## RuCoLiF6 in P-31c
r2SCAN+U results
magnetic moment: 0.44 Bohr magnetons per atom

## PbTlK in Imma
r²SCAN results
magnetic moment: 0.00 Bohr magnetons per atom